Ta3N5(001) [Cmcm] with a TiO2(101) [I4_1/amd] overlayer by r2SCAN+rVV10 -> ideal work of separation (W_sep) 2.16 J/m², shortest interatomic distance across the interface 1.91 Å, interfacial dipole shift 1.63 eV
trigonal Cu3P2Se8 (No. 164) by HSE06 -> largest magnitude of the magnetisation integrated over one Cu-centred atomic sphere 0.39 μB, largest magnitude of the magnetisation integrated over one Se-centred atomic sphere 0.15 μB
SrCuSn2 (Cmcm) by r2SCAN -> rms displacement u_rms of Sr along [100] at T = 298 K 0.104 Å, rms vibrational amplitude of Sr in the b direction at 298 K 0.111 Å, rms thermal displacement of Sr atoms parallel to c at 298 K 0.107 Å, rms displacement u_rms of Cu along [100] at T = 298 K 0.124 Å, rms vibrational amplitude of Cu in the b direction at 298 K 0.097 Å, rms thermal displacement of Cu atoms parallel to c at 298 K 0.113 Å
tetragonal Ti2Ni2GaSb (No. 122), Ni vacancy defect, at the chemical potential limit most favorable to the defect by r2SCAN with HSE06 band edges -> energy of defect formation with the Fermi level at the gap centre 1.35 eV
amorphous Si74Sr26 oxide by r2SCAN (remark: a learned potential made the glass) -> static k value 6.605
Cs2TiGe3O9 (P63/m) by r2SCAN -> splitting of the top two valence bands 0.00 eV
Sc6Ir5Sn (Immm) by r2SCAN -> imaginary part of the interband dielectric function at 0.5 eV 85, imaginary part of the interband dielectric function at 0.75 eV 103, imaginary part of the interband dielectric function at 1 eV 54, imaginary part of the interband dielectric function at 1.25 eV 27, imaginary part of the interband dielectric function at 1.5 eV 18, imaginary part of the interband dielectric function at 2 eV 9.3
A-type lanthana, pair made of substitutional Zr on the La site and a La vacancy defect by HSE06 (remark: the host may rearrange around Zr_La–v_La(+1); shallow levels aren't counted) -> max. stable charge state 1 e
orthorhombic Ag2SbS3 (No. 71) by r2SCAN -> imaginary part of the interband dielectric function at 0.5 eV 30, imaginary part of the interband dielectric function at 0.75 eV 22, imaginary part of the interband dielectric function at 1 eV 14, imaginary part of the interband dielectric function at 1.25 eV 12, imaginary part of the interband dielectric function at 1.5 eV 8.4, imaginary part of the interband dielectric function at 2 eV 5.3
tetragonal Pd2HfIn (No. 123) by r2SCAN -> optical dielectric constant (real part, 633 nm) -4.3, imaginary part of the relative permittivity at 633 nm 18
monoclinic Rb2HfO3 (No. 4) by r2SCAN0 -> electronic contribution to the dielectric constant 2.58, frequency of the softest optical mode at the Brillouin-zone center 17 1/cm, highest Γ-point phonon frequency including LO–TO splitting 818 1/cm
orthorhombic tin monosulfide (No. 62) by r2SCAN+SOC (remark: The undoped crystal's own electrons and holes change the coefficient by 10 μV/K or more up to 10¹⁸ per cm³ at 600 K and up to 10¹⁹ at 900 K, and the second set's often at heavier doping and lower temperature too. Those values hang on the gap, and on giving electrons and holes the same relaxation time. r2SCAN usually makes a gap too narrow. HSE06 gives these bands a gap of 0.66 eV) -> undoped a-axis Seebeck coefficient at 300 K -69 uV/K, undoped a-axis Seebeck coefficient at 600 K -34 uV/K, undoped a-axis Seebeck coefficient at 900 K -24 uV/K, b-axis Seebeck coefficient αb (undoped, T = 300 K) 300 uV/K, b-axis Seebeck coefficient αb (undoped, T = 600 K) 183 uV/K, b-axis Seebeck coefficient αb (undoped, T = 900 K) 138 uV/K
monoclinic Hf2Zr2S7Se (No. 8), isolated sheet, 1 ML by r2SCAN+D3(BJ) -> cleavage energy Ecl 0.33 J/m²
monoclinic Sr3Al2Ge4 (No. 12) by r2SCAN (remark: metallic, and in good metals electrons carry most of the heat) -> bulk modulus divided by modulus of rigidity 1.39, speed of longitudinal sound waves 4.70 km/s, speed of sound (transverse waves) 2.85 km/s, mean sound velocity vm 3.15 km/s, Debye temperature (ΘD) 323 K, minimum phonon thermal conductivity 0.68 W/m-K
Ga8SbAs7 (F-43m), Sb on Ga's site, site 16e at 0.62 0.62 0.62, in the growth that favours it most by r2SCAN with HSE06 band edges (remark: further charges may be stable) -> energy of defect formation with the Fermi level at the gap centre 1.79 eV
orthorhombic zinc sulphate (No. 62), interstitial O, at the chemical potential limit most favorable to the defect by r2SCAN with HSE06 band edges (remark: By its imaginary polar vibration the perfect crystal would distort at 0 K, and these numbers are for the undistorted form) -> formation energy E_f of the defect with charge +1 for a Fermi level at the top of the valence band 1.93 eV, formation energy E_f of the defect with charge 0 for a Fermi level at the top of the valence band 3.35 eV, formation energy E_f of the defect with charge -2 for a Fermi level at the top of the valence band 10.12 eV
tetragonal CaYAuIn (No. 99) by r2SCAN -> width of the energy range where the principal components of Re ε differ in sign 0.00 eV, mean imaginary dielectric constant ε₂ due to interband transitions at wavelengths of 800 to 2500 nm 34
monoclinic Bi2OSe2 (No. 12) by HSE06 -> theoretical band gap 1.48 eV
hexagonal Sc6PdSi2 (No. 189) by r2SCAN -> resistivity × MFP, worst axis 75.5 ×10⁻¹⁶ Ω m², transport spin polarization Pt 20 %
melt-quenched amorphous Al26.1Si10.9Sc6.5O28.3N28.3 by r2SCAN+rVV10 (remark: a learned potential made the glass; this method failed its lab check; its conductivities tend to be low) -> Allen-Feldman thermal conductivity at 100 K 0.511 W/m-K, Allen-Feldman thermal conductivity at 150 K 0.806 W/m-K, Allen-Feldman thermal conductivity at 200 K 1.03 W/m-K, Allen-Feldman thermal conductivity at 250 K 1.19 W/m-K, Allen-Feldman thermal conductivity at 400 K 1.46 W/m-K, Allen-Feldman thermal conductivity at 500 K 1.55 W/m-K
hexagonal TiIrGa (No. 189) by r2SCAN -> average QTAIM charge of Ti 1.50 e, average QTAIM charge of Ir -1.70 e, average QTAIM charge of Ga 0.20 e
Ti2Ge (I4/mcm) by r2SCAN -> enthalpy of formation -0.61 eV per atom
orthorhombic CaLaPt10 (No. 47) by r2SCAN -> CIELAB lightness L* 84, a* coordinate in CIELAB color space 0.00, CIELAB b* 4, chroma in the CIE L*a*b* colour space 4
trigonal Pt3Zn5Sn2 (No. 164) by r2SCAN -> atomic volume 17.2 Å3/atom
monoclinic ScGa2AlO6 (No. 15), evaluated at temperature T = 300 K by r2SCAN -> cubic anharmonic force as a percentage of the harmonic force at classical thermal displacements 14, 100 × τ_4ph⁻¹/τ_total⁻¹ for heat-carrying modes 3, coherence contribution to lattice thermal conductivity in percent 3
orthorhombic strontium bismuth niobate, Bi antisite on the Sr site, at the chemical potential limit most favorable to the defect by r2SCAN with HSE06 band edges (remark: further charges may be stable) -> formation energy E_f of the defect with charge +1 for a Fermi level at the top of the valence band -2.82 eV
orthorhombic disilicon dinitride oxide (No. 36), (2 2 1) surface plane by PBEsol (remark: may be polar) -> γ_surf 2.45 J/m²
K5AuO2Te (P4/mmm), at 300 K by r2SCAN+rVV10 -> lattice thermal conductivity (κl) along [100] 1.8 W/m-K, lattice thermal conductivity κl in the b direction 1.8 W/m-K, κ_lat (c axis) 1.9 W/m-K
rhombohedral Cs3Ac3PuS8 (No. 166) by r2SCAN+rVV10 shifted to the HSE06 gap -> index of refraction at 589 nm for light polarized perpendicular to the c-axis 2.26, RI at 589 nm (along c) 2.03
rhombohedral KTlSn2Br6 (No. 146) by r2SCAN+rVV10 -> average Bader volume of K 23.3 Å^3, average Bader volume of Tl 35.4 Å^3, average Bader volume of Sn 26.2 Å^3, average Bader volume of Br 39.9 Å^3
monoclinic AuH3SBr3 (No. 7) by r2SCAN+rVV10 -> Fermi-level density of states g(EF) in the presence of SOC 0.06 per eV per atom
trigonal Hf2NbSe2Te4 (No. 156), +1.5% uniaxial strain parallel to [11-20] by rVV10 -> density of states within about 0.2 eV of the Fermi energy 0.431 states/eV per atom, elastic strain energy 1.396 meV atom⁻¹, applied uniaxial stress (σ > 0 for tension) 1.046 GPa